formula, space group, method, remark, result
Ca2MgWN4, Pmn21, r2SCAN meta-GGA, signs depend on the cell's orientation, nonlinear optical coefficient d33 -2.95 pm/V; nonlinear optical coefficient d31 2.61 pm/V; nonlinear optical coefficient d32 2.35 pm/V
Te2SO7, Pmn21, r2SCAN meta-GGA, signs depend on the cell's orientation, nonlinear optical coefficient d33 -9.06 pm/V; nonlinear optical coefficient d32 -4.70 pm/V; nonlinear optical coefficient d31 1.66 pm/V
CuBO2, I-42d, r2SCAN meta-GGA, signs depend on the cell's orientation, nonlinear optical coefficient d14 -1.97 pm/V
CsC4O3SF9, P21, r2SCAN meta-GGA, signs depend on the cell's orientation, nonlinear optical coefficient d23 0.24 pm/V; nonlinear optical coefficient d14 0.05 pm/V; nonlinear optical coefficient d22 -0.02 pm/V; nonlinear optical coefficient d16 -0.01 pm/V